First-principles data

When AlMnSi (No. 107) is calculated with r²SCAN, the change of the gap with temperature near 300 K at a fixed lattice, with r2SCAN's phonons is -0.198 meV/K.